First-principles data

Q: What does DFT-r2SCAN give for PuFe2GeC (space group Cmcm)?
A: The abs(m_spin) on Pu (SOC) is 4.13 μB and the abs(m_spin) on Fe (SOC) is 2.06 μB.

Q: What does DFT-r2SCAN give for HfCoC (space group P-62m)?
A: The abs(m_spin) on Co (SOC) is 1.16 μB.

Task: estimate the DFT-r2SCAN result for Ba5IrIn (space group C2/c).
Answer: abs(m_spin) on In (SOC) 0.24 μB

Q: What does r2SCAN+U give for K4HgNp3O12 (space group Im-3m)?
A: The abs(m_spin) on Np (SOC) is 0.92 μB.

Task: estimate the r2SCAN+rVV10 result for Tl3NpBr7 (space group Cm).
Answer: abs(m_spin) on Np (SOC) 2.83 μB and total spin moment (SOC included) 2.88 μB per formula unit

Q: What does DFT-r2SCAN give for LaNi2Pt (space group R-3m)?
A: The abs(m_spin) on Ni (SOC) is 0.26 μB and the total spin moment (SOC included) is 0.41 μB per formula unit.